First-principles data

CrKLiO4 (I-4, tetragonal) / DFT-r2SCAN / cell volume V: 243.4 Å³ / number of formula units Z: 2
Sn2NbSiS6 (P1) / r2SCAN+rVV10 / cell volume V: 466.4 Å³ / number of formula units Z: 2 / volume per atom: 23.32 Å³
AgSiTm (P-62m, hexagonal) / DFT-r2SCAN / cell volume V (Z = 3): 172.5 Å³ / volume per atom: 19.17 Å³
AlBaMnNaS4 (I-4, tetragonal) / DFT-HSE06 / cell volume V: 384.5 Å³ / number of formula units Z: 2
MnGeTeO6 (P321) / HSE06+D3 / cell volume V: 286.7 Å³ / number of atoms in the cell: 27
O16V7Zn (P-4, tetragonal) / r2SCAN+U / cell volume V: 325.7 Å³ / number of formula units Z: 1 / volume per atom: 13.57 Å³
CrMoN2 (Pmm2, orthorhombic) / MACE-MPA-0 (machine-learned potential) / cell volume V: 36.39 Å³ / number of atoms in the cell: 4
GeSi2N4 (P21/m) / DFT-PBEsol / cell volume V: 155.0 Å³ / number of atoms in the cell: 14